First-principles data

r²SCAN predicts that scandium ruthenium rhodium boride (ScRuRh<sub>2</sub>B) (P4/mmm, tetragonal) has an energy above the convex hull of 86 meV/atom, a cohesive energy E<sub>c</sub> of 6.13 eV per atom, a DOS at the Fermi level of 0.45 per eV per atom, a γ<sub>band</sub> of 5.25 mJ/(mol K²) and a mass density of 8.80 g/cm³.
r²SCAN+rVV10 gives Li2CeBr6 (P-31m) an isochoric molar heat capacity at 50 K of 104.4 J/(mol K), an isochoric molar heat capacity at 100 K of 167.4 J/(mol K), an isochoric molar heat capacity at 200 K of 206.1 J/(mol K), an isochoric molar heat capacity at 298 K of 216.0 J/(mol K), an isochoric molar heat capacity at 600 K of 222.3 J/(mol K) and an isochoric molar heat capacity at 1000 K of 224.1 J/(mol K).